According to r2SCAN with HSE06 band edges, interstitial H in Ca2Pt3O8 [R-3m] (in equilibrium with the phases into which the crystal would decompose) (remark: further charges may be stable) has a formation energy with Fermi level at valence band top (charge +1) of 0.00 eV and a formation energy with Fermi level at valence band top (charge -1) of 3.09 eV.
At the r²SCAN level, beta-Zr2N2S shows a rms displacement along one axis (N, 0 K) of 5.1 pm, a rms displacement along one axis (N, 300 K) of 6.7 pm, a rms displacement along one axis (S, 0 K) of 4.7 pm, a rms displacement along one axis (S, 300 K) of 7.0 pm, a rms displacement along one axis (Zr, 0 K) of 3.2 pm and a rms displacement along one axis (Zr, 300 K) of 5.8 pm.